{"formula": "CaCdSe₂O₆", "sg": "P2₁/c", "xc": "r2SCAN", "volume of the conventional unit cell (20 atoms) [Å³]": 280.0, "volume per atom [Å³]": 14.00}
{"formula": "ZnAu₄Hf", "sg": "F-43m", "xc": "PET-OMat-S (machine-learned potential)", "volume of the conventional unit cell (Z = 4) [Å³]": 456.0, "volume per atom [Å³]": 19.00}